First-principles data

Formula & Space group & System & Theory & Result \\
\hline
Li4MoO5 & P-1 & (11-1) surface & r2SCAN meta-GGA & surface formation energy 0.64 J/m^2 \\
Sr3VO6 & Cmc21 & - & Meep, on r2SCAN with the gap of HSE06 & wire-grid polarizer extinction ratio at 365 nm 0.1 dB; transmittance of the wire-grid polariser at a wavelength of 365 nm 95 % \\
AgSnGeO5 & C2/c & - & HSE06 hybrid DFT & maximum absolute site-projected moment within Ag spheres 0.50 Bohr magnetons; maximum absolute site-projected moment within O spheres 0.21 Bohr magnetons \\
delafossite CoPtO2 & - & - & r2SCAN+U & unscreened Drude plasma energy 4.85 eV; minimum unscreened plasma energy over polarizations 0.18 eV; lowest plasmon energy 5.48 eV; solar absorptance αs (opaque) 49 %; hyperbolic bandwidth 1.06 eV \\
CuNiF6 & R-3 & temperature: 300 K & r2SCAN+U & median phonon MFP for thermal transport 24 nm; κ-weighted median phonon speed 3.3 km/s; median τ of heat-carrying phonons 6.6 ps \\
Ni5CoS8 & F-43m & - & r2SCAN meta-GGA & first-neighbor distance r(Co–S) 2.18 Å; first-neighbor distance r(Ni–S) 2.18 Å \\
YMgPt4Ga2 & R-3m & - & r2SCAN meta-GGA & reflectivity (450 nm) 51 %; reflectivity (550 nm) 64 %; reflectivity (633 nm) 67 %; reflectivity (650 nm) 68 % \\
Sn2SiGe3 & P3m1 & - & DFT (PBEsol) & mean atomic volume 26.1 Å³/atom \\